DFT results

r²SCAN run on tetragonal Pt1 Ru1 Sn2 Ta2 [I-42d] (remark: without LO-TO splitting) finished: highest optical phonon frequency at Γ = 242 cm-1
r2SCAN+rVV10 run on a-HfO2-TiO2 (40 mol% TiO2, balance HfO2) (remark: a learned potential made the glass) finished: mass density = 7.34 g/cm3